Task: estimate the r2SCAN+rVV10 result for Cl5CuRb2Sr in #36.
Answer: electron density of states mass 0.46 m_e, effective density of conduction states at 300 K 7.8e+18 per cm³, distance to the next conduction band 0.50 eV, hole mass 4.3 m_e, hole density of states mass 5.6 m_e and effective density of valence states at 300 K 3.3e+20 per cm³